Within PET-MAD-S 1.6 (machine-learned potential), TiPtAu in P4/nmm is found to have a shear modulus (Hill average) of 47.10 GPa, a Young's modulus (Hill average) of 128.7 GPa, an elastic constant C11 of 182.0 GPa, an elastic constant C12 of 161.8 GPa, an elastic constant C13 of 126.6 GPa and an elastic constant C33 of 257.8 GPa.

Within MEAM (force field), Mn6Co7 in R-3m, no. 166 is found to have a shear modulus (Hill average) of 57.92 GPa, a Young's modulus (Hill average) of 155.9 GPa, an elastic constant C11 of 269.1 GPa, an elastic constant C12 of 134.4 GPa, an elastic constant C13 of 110.7 GPa and an elastic constant C33 of 270.6 GPa.